First-principles data

We ran r²SCAN+rVV10 with HSE06 band edges on Ca on Mo's site in 2H-MoS2 in P63/mmc (remark: further charges may be stable) and found that its E$_{ZPL}$ (hole capture, initial charge -2) is 0.74 eV, its Franck–Condon relaxation energy on hole trapping by the -2 charge state is 0.03 eV, its PL band maximum ħω_max for radiative capture of a VBM hole in charge state -2 is 0.71 eV and its 300 K emission peak width (FWHM) for capture of a VBM hole by the -2 charge state is 0.09 eV. When F on the O site in rhombohedral KO$_2$Sc in R$\bar{3}$m is calculated with r²SCAN with HSE06 band edges (remark: further charges may be stable), the E$_{ZPL}$ (hole capture, initial charge 0) is 4.95 eV, the Franck–Condon relaxation energy on hole trapping by the 0 charge state is 0.81 eV, the avg. phonon energy (h⁺ capture at q = 0) is 63 meV, the lower limit on the Huang–Rhys factor for hole capture by a center of charge 0 is 12.9, the classical barrier ΔE$_b$ for non-radiative hole capture in the 0 charge state is 5.27 eV and the PL band maximum ħω_max for radiative capture of a VBM hole in charge state 0 is 4.14 eV.